Q: What does r²SCAN+D3(BJ) give for a nanosheet of digallium pentatelluride in C2/m, #12 (2-layer-thick film)?
A: The cleaving energy is 0.32 J/m².